DFT results

Ga4Te (I4/m), (231) surface | PBEsol | γ_surf: 0.2 J m-2
tetragonal GaZn3Ca(100) surface (I4mm), 4.2 Å thick layer | WC (remark: doubtful: it includes the strain energy of another functional's geometry) | γ_surf: 1.3 J m-2